Computed values

Dy1 K1 O2 [R-3m] by r2SCAN => splitting of the top two valence bands 0.00 eV